We ran HSE06 + spin-orbit coupling on p-type carriers in trigonal LaInTeO6 (P312, No. 149) and found that its thermoelectric power (TEP) at 900 K with doping of 1e+18 per cubic centimetre is 871 uV/K, its thermoelectric power (TEP) at 900 K with doping of 1e+19 per cubic centimetre is 672 uV/K, its thermoelectric power (TEP) at 900 K with doping of 1e+20 per cubic centimetre is 474 uV/K and its thermoelectric power (TEP) at 900 K with doping of 1e+21 per cubic centimetre is 276 uV/K.
When orthorhombic Y4GeSe3 (Cmmm, No. 65) is calculated with r²SCAN, the Re εr at 633 nm wavelength is 4.2 and the imaginary permittivity ε″ at 633 nm is 5.1.